Calculated properties

Compound  Symmetry  Case  Theory  Remark  Result
LaGd2In  P4/mmm  -  HSE  not the ground state  calculated band-gap energy 0.00 eV
ZrCuZn2  Cmcm  -  r²SCAN  -  calculated band-gap energy 0.00 eV
Ag2 Na1 Y1  P4/nmm  -  r²SCAN+rVV10  -  density 5.88 g/cc; energy relative to the most stable decomposition products 84 meV atom⁻¹; cohesive energy Ec 3.10 eV/atom; DOS at EF 0.47 per eV per atom
Ge4 Pd3 Pt1 Sr2  P-4m2  -  r²SCAN  -  unscreened Drude plasma frequency ħω_p 4.98 eV; lowest principal unscreened plasma frequency 2.86 eV; first (lowest) plasmon energy 12.92 eV; plasmonic quality factor −ε1/ε2 at 633 nm 0.99; solar energy absorption of an opaque layer 32 %; luminous transmittance of a 10 nm thick film 43 %
Au2 Cu1 Mn1 O6  C2/c  -  r²SCAN+U  -  E_hull 126 meV atom⁻¹; density 8.76 g/cc; energy of formation including the spin-orbit interaction -0.734 eV/atom
NASICON-type BaZr4(PO4)6  -  conduction electrons  r²SCAN + SOC  The electrons are so heavy that they may hop rather than move in bands, which the calculation assumes  maximum PF/τ at 300 K 3.6 ×10¹⁰ W/(m K² s)
As2 Ba2 Mg1  Cmc21  point defect C_As, Wyck. 4a, frac. coords. 0 0.17 0.71  r²SCAN+rVV10 with HSE06 band edges  -  (+/0) level relative to the valence band maximum 0.05 eV; donor ionization energy (+/0) 1.41 eV; acceptor ionization energy (0/−) 0.87 eV; (0/−) level's depth below the conduction band minimum 0.59 eV
SrRhZnSi2  I-4m2  -  r²SCAN  -  V/N 18.1 A^3/atom
Ba1 F6 Zn2  C2/m  -  r²SCAN shifted to the HSE06 gap  -  static index of refraction (electronic only) 1.45; optical dielectric constant 2.12; refractive index at 589 nm 1.46; long-wavelength refractive-index anisotropy 0.012; birefringence value (Δn) at λ = 589 nm 0.012; Abbe value 90
y-Y2Si2O7  -  point defect N_O, 2e site at (0.99, 0.25, 0.34), most favorable growth conditions for the defect  r²SCAN with HSE06 band edges  -  formation energy at the VBM for charge state +1 1.29 eV; formation energy at the VBM for charge state 0 2.54 eV; formation energy at the VBM for charge state -1 4.63 eV
TiMnPt6  P4/mmm  -  r²SCAN  -  shear modulus G 103 GPa; modulus of elasticity in tension 270 GPa; Poisson ratio 0.31; density 17.6 g/cc; bulk modulus (K) 241 GPa; universal elastic anisotropy index 0.28
Y2Pt2S7  Fd-3m  -  r²SCAN  -  E_form -1.26 eV/atom
Ag3 Ca1 Ge2  Immm  -  r²SCAN  -  Ag 4d orbital occupancy per atom 9.8; normalized first moment of the occupied Ag 4d projected density of states about EF -4.91 eV; Ge 4s orbital occupancy per atom 1.6; normalized first moment of the occupied Ge 4s projected density of states about EF -8.48 eV; Ge 4p orbital occupancy per atom 3.5; normalized first moment of the occupied Ge 4p projected density of states about EF -2.70 eV
Mo2 Nb1 Pt2 Si6  Cm  -  GGA-PBEsol  -  V/N 14.3 A^3/atom
Ag1 Bi1 O3  Cmmm  -  r²SCAN  -  E_form -0.66 eV/atom
O8 P1 Sc2 V1  I-4m2  -  SCAN+rVV10  -  V/N 11.1 A^3/atom
C12H14BiBr5N2  P21/c  -  HSE  -  calculated band-gap energy 2.21 eV
Ag2 In1 S4 Y1  Imma  -  r²SCAN + SOC  -  spin-splitting energy ΔE (VB) 0.00 meV; spin-splitting coefficient αVB 0.00 eV Å; conduction-band spin splitting Δc 0.00 meV; k-linear conduction-band spin-splitting coefficient 0.00 eV Å
As1 In5 P1 Sb3  Imm2  -  r²SCAN+D4  doubtful: the gap is so narrow that the bands may be crossed or inverted  calculated band-gap energy 0.02 eV
C1 Cr3 Ga1  Pm-3m  -  r²SCAN  -  real part ε1 of the complex permittivity for 633 nm light 9.3; imaginary part of the relative permittivity at 633 nm 21
H4 K2 Mg1  I4/mmm  -  r²SCAN  -  elastic modulus c11 51.5 GPa; elastic modulus c12 14.0 GPa; elastic modulus c13 11.5 GPa; elastic modulus c33 43.9 GPa; elastic modulus c44 15.2 GPa; elastic modulus c66 30.3 GPa
As1 Au1 In2 Te2  I-42m  -  r²SCAN  -  density 6.42 g/cc; energy relative to the most stable decomposition products 7 meV atom⁻¹; cohesive energy Ec 2.95 eV/atom
Fe1 Mn2 Ru1  I4/mmm  -  r²SCAN  -  E_form -0.03 eV/atom
Ce1 La1 Rb2 Te4  P2/m  -  r²SCAN+rVV10  -  Ce 4f orbital occupancy per atom 1.2; centre of gravity of the occupied Ce 4f states with respect to the top of the valence band -0.15 eV; Te 5s orbital occupancy per atom 1.7; centre of gravity of the occupied Te 5s states with respect to the top of the valence band -10.31 eV; Te 5p orbital occupancy per atom 4.8; centre of gravity of the occupied Te 5p states with respect to the top of the valence band -1.96 eV
Co1 Ru2  P-3m1  -  r²SCAN  -  electronic density of states near the Fermi level (within about 0.4 eV) 1.171 states/eV per atom; spin polarisation of the electronic states near the Fermi level -15.70 %; maximum local spin moment 1.981 Bohr magnetons
Ge2 O1 Sr2 Y2  I4/mmm  -  r²SCAN  -  shear modulus G 44.1 GPa; modulus of elasticity in tension 106 GPa; Poisson ratio 0.20; density 4.79 g/cc; bulk modulus (K) 58.5 GPa; universal elastic anisotropy index 0.32
O7 Si2 Sr1 Ti1  Cmcm  under uniaxial strain of -0.75% in the [001] direction  GGA-PBEsol  -  frequency of the lowest Γ-point optical mode (negative values denote imaginary frequencies) 63.83 cm⁻¹; ⟨ε∞⟩ 3.308; direction-averaged n(0) 1.819
MgFeSiO4 olivine  -  temperature: 300 K  r²SCAN+U  -  median group velocity vg of the heat carriers in the direction of maximum thermal conductivity 3.0 km s⁻¹; median phonon lifetime (heat-carrying modes, κ_max direction) 4.8 ps
theta-Al2O3  -  point defect S_O, 4i Wyckoff site with reduced coordinates (0.16, 0, 0.61)  r²SCAN with HSE06 band edges  further charges may be stable  (4+/2+) level relative to the valence band maximum 0.66 eV; (4+/2+) level's depth below the conduction band minimum 5.90 eV; (2+/+) level relative to the valence band maximum 1.15 eV; (2+/+) level's depth below the conduction band minimum 5.42 eV; (+/0) level relative to the valence band maximum 1.36 eV; donor ionization energy (+/0) 5.21 eV
Ba2 N3 Ta1  C2/c  temperature: 300 K  r²SCAN  -  third- to second-order force ratio F3/F2 in percent at classical thermal displacements 15; 100 × τ_4ph⁻¹/τ_total⁻¹ for heat-carrying modes 10; Wigner coherence term as a percentage of total κL 17
Rb1 S2 Sb1  P-1  point defect Sn_Sb, 2i Wyckoff site with reduced coordinates (0.28, 0.99, 0.59)  r²SCAN+rVV10 with HSE06 band edges  -  acceptor ionization energy (0/−) 1.25 eV; (0/−) level's depth below the conduction band minimum 1.44 eV
Ge2 Mo1  P6222  -  LDA  -  R(589 nm) 58.58 %; k at 589 nm 3.489; refractive index at 193 nm 1.615; k at 193 nm 3.584